r2SCAN meta-GGA gives AgCd2AlO4 (space group I-42m) a shear modulus of 21 GPa and a Young's modulus of 59 GPa. r2SCAN meta-GGA predicts that Ti6PtTe2 (space group P-62m) has a shear modulus of 58.9 GPa, a Young's modulus of 154 GPa, a Poisson ratio of 0.31, a density of 7.53 g/cm³, a hydrostatic bulk modulus of 132 GPa and a universal anisotropy index of 0.05. r2SCAN meta-GGA predicts that CdHgMn2 (space group I4/mmm, No. 139) has a shear modulus of 28 GPa and a Young's modulus of 76 GPa. r2SCAN meta-GGA gives La2OScZr (space group P4/mmm, No. 123) a shear modulus of 45.7 GPa, a Young's modulus of 111 GPa, a Poisson ratio of 0.22, a density of 5.99 g/cm³, a hydrostatic bulk modulus of 63.2 GPa and a universal anisotropy index of 0.24. r²SCAN+rVV10 predicts that antifluorite dipotassium telluride has a shear modulus of 7.0 GPa, a Young's modulus of 18.1 GPa, a Poisson ratio of 0.30, a density of 2.55 g/cm³, a hydrostatic bulk modulus of 15.1 GPa and a universal anisotropy index of 0.01. As measured, it has a density of 2.52 g/cm³ (fluorite, pycnometric). r2SCAN meta-GGA gives Al2B2O7Rb2 (space group P21/c, No. 14) a shear modulus of 16.8 GPa, a Young's modulus of 44.1 GPa, a Poisson ratio of 0.31, a density of 3.07 g/cm³, a hydrostatic bulk modulus of 36.4 GPa and a universal anisotropy index of 2.1. r2SCAN meta-GGA predicts that BaCa2O4Zn (space group Cmcm, No. 63) has a shear modulus of 57.7 GPa, a Young's modulus of 146 GPa, a Poisson ratio of 0.27, a density of 4.84 g/cm³, a hydrostatic bulk modulus of 104 GPa and a universal anisotropy index of 0.22. r2SCAN meta-GGA gives PSc2Se (space group R-3m, No. 166) a shear modulus of 64.7 GPa, a Young's modulus of 158 GPa, a Poisson ratio of 0.22, a density of 4.23 g/cm³, a hydrostatic bulk modulus of 93.9 GPa and a universal anisotropy index of 0.35.